First-principles data

We ran r²SCAN+rVV10 on BiIn₂Te₄ (I4/m, No. 87) and found that its net magnetic moment μ is 0.0 μB/atom. We ran r²SCAN+rVV10 on Fe₄Pt₃Mn (Pmmm, No. 47) and found that its net magnetic moment μ is 2.2 μB/atom. We ran r2SCAN meta-GGA on Ni₂TaGa (Fm3̄m, No. 225) and found that its net magnetic moment μ is 0.0 μB/atom. When Tl₂ZnPu₃O₁₂ (P1̄, No. 2) is calculated with r²SCAN+U, the net magnetic moment μ is 0.1 μB/atom. When Ca₅Bi₃O (P6₃/mcm, No. 193) is calculated with r2SCAN meta-GGA (remark: the magnetic order is undecided), the net magnetic moment μ is 0.0 μB/atom. When Ti₃Fe₈Si (R3m, No. 160) is calculated with r2SCAN meta-GGA, the net magnetic moment μ is 1.2 μB/atom. We ran r2SCAN meta-GGA on GdOs₂Al₂B (P4/mmm, No. 123) and found that its net magnetic moment μ is 1.2 μB/atom. We ran DFT-LDA on OsAlO₄ (P2₁/c, No. 14) and found that its net magnetic moment μ is 0.1 μB/atom. We ran HSE06 hybrid DFT on La₃Co₃Sb (P6₃/m, No. 176) and found that its net magnetic moment μ is 0.5 μB/atom. We ran r2SCAN meta-GGA on Cr₃CN (Cmcm, No. 63) and found that its net magnetic moment μ is 0.0 μB/atom. When RbNiVO₄ (R3̄, No. 148) is calculated with r²SCAN+U, the net magnetic moment μ is 0.0 μB/atom. When Pb₃ZrO₅ (P4/nmm, No. 129) is calculated with r²SCAN+rVV10, the net magnetic moment μ is 0.0 μB/atom.